DFT results

With r²SCAN, we obtain for B2 AlRh (110) a workfunction of 4.93 eV.

Calculations on Hg substituting for Ga (site 2 of 4) in Ga2SeS (space group P-6m2) (1 in 24) with BEEF-vdW (remark: doubtful) yield a net μ$_{spin}$ per cell of 0.123 μB and a largest local spin magnetic moment μ$_{spin}$ of 0.013 μB.